AgAl (#187)
functional: DFT-r2SCAN
volume of the unit cell: 32.92 Å³
number of formula units Z: 1
volume per atom: 16.46 Å³